DFT results

crystal & theory & volume of the unit cell [Å³] & number of atoms in the cell \\
\hline
FeSi-type PdGa & r2SCAN & 118.0 & 8 \\